Calculated properties

monoclinic ordered CuInS1.5Te0.5 in #5 by vdW-DF3-opt2 → volume of the unit cell (16 atoms) 372.3 Å³, volume per atom 23.27 Å³
CsNaNp2Cl8 in C2/m by r²SCAN+rVV10 → unit cell volume 680.6 Å³, number of formula units Z 2
orthorhombic lead tin sulfide (PbSnS2) in #31 by HSE06+D3 → unit cell volume (8 atoms) 192.0 Å³
orthorhombic Zr4Ti4Zn4Ga3Si in #23 by PET-MAD-S 1.6 (machine-learned potential) → cell volume V 536.6 Å³, number of atoms in the cell 32
orthorhombic titanium gallium silicide (TiGaSi) in #63 by r²SCAN+SOC → cell volume 179.3 Å³, number of formula units Z 4
orthorhombic Hf4Co2NiPt intermetallic in #25 by PET-OMat-S (machine-learned potential) → conventional cell volume (Z = 2) 268.2 Å³
tetragonal MnAgGa2 intermetallic in #123 by DFT (PBEsol) → volume of the unit cell 57.80 Å³, number of atoms in the cell 4, volume per atom 14.45 Å³
NiTe2O5 in Pnma by r²SCAN+U → volume of the unit cell 920.3 Å³, number of formula units Z 8
tetragonal La2IrIn8 intermetallic in #123 by DFT (r2SCAN) → conventional cell volume 277.5 Å³, number of atoms in the cell 11
orthorhombic BaSrSn2 intermetallic in #63 by DFT (r2SCAN) → cell volume V 592.5 Å³, number of formula units Z 4
orthorhombic thallium gold sulfide (TlAu3S2) in #46 by DFT (r2SCAN) → volume of the conventional unit cell 574.1 Å³, number of formula units Z 4
trigonal scandium indium aluminum nitride (ScInAlN3) in #156 by hybrid DFT (HSE06) → volume of the unit cell 64.24 Å³, number of atoms in the cell 6
monoclinic Cd2Si2AsP3 in #5 by DFT (r2SCAN) → unit-cell volume 350.1 Å³, number of formula units Z 2, volume per atom 21.88 Å³
tetragonal yttrium scandium indium nitride (YSc2InN4) in #139 by AM05 → volume of the conventional unit cell (Z = 2) 200.0 Å³
TiPtNi2Si4 in Pm by DFT (r2SCAN) → unit cell volume (8 atoms) 110.0 Å³
CsRb2TaS2Se2 in Fmm2 by AM05 → unit cell volume (32 atoms) 1172 Å³